First-principles data

## Ba2AgZrSe5 (barium silver zirconium selenide) (Cmc21)
r2SCAN+rVV10 results
⟨V_Bader⟩(Ag): 21.8 Å³
⟨V_Bader⟩(Ba): 26.3 Å³
⟨V_Bader⟩(Zr): 14.0 Å³
⟨V_Bader⟩(Se): 32.4 Å³

## BaGa2Se4 (barium gallium selenide) (Cccm), V_Ga defect
r2SCAN+rVV10 with HSE06 band edges results
ZPL energy for electron capture by the 0 charge state: 1.63 eV
Franck–Condon shift for electron capture at charge 0: 0.38 eV
emission maximum assuming radiative electron capture by a center of charge 0: 1.26 eV
300 K emission peak width (FWHM) for capture of a CBM electron by the 0 charge state: 0.33 eV